DFT results

[DFT-r2SCAN] HfNbFeSi2 [C2/m]: elastic constant (C44) = 114 GPa, elastic constant (C55) = 118 GPa, elastic constant (C66) = 124 GPa, elastic constant (C15) = 3.1 GPa, elastic constant (C25) = 3.4 GPa, elastic constant (C35) = 12.3 GPa
[r2SCAN+rVV10] C6H10N4O4 [P-1]: elastic constant (C45) = 0.6 GPa, elastic constant (C46) = -1.5 GPa, elastic constant (C56) = 0.5 GPa